r2SCAN+U run on Mn15O16 [Cmmm] finished: total magnetic moment = 3.00 μB per formula unit
DFT-r2SCAN run on Cd3TeO6 [R-3] finished: total magnetic moment = 0.00 μB per formula unit